First-principles data

Task: estimate the MS-B86bl result for an In-on-Sc substitution in tetragonal Zr4ScN4 (I4/m) (1 of 4 replaced).
Answer: N(E) within ~0.4 eV of EF 0.382 states/eV per atom

Q: What does LDA give for monoclinic RuCuAg2Co2 (C2/m)?
A: The N(E) within ~0.4 eV of EF is 1.029 states/eV per atom, the spin polarization near the Fermi level is -33.84 % and the maximum site-projected spin moment is 1.726 μ_B.

Q: What does HSE12s give for tetragonal PbZn2Hf3 (P4/mmm)?
A: The N(E) within ~0.4 eV of EF is 0.587 states/eV per atom.

Task: estimate the PBEsol result for monoclinic CuGeSiP3 (Cm) (Cm configuration, 57% heteroatomic pairs).
Answer: N(E) within ~0.4 eV of EF 0.209 states/eV per atom and energy measured from that of the Cm ordering with an unlike-pair fraction of 71% 42.73 meV per atom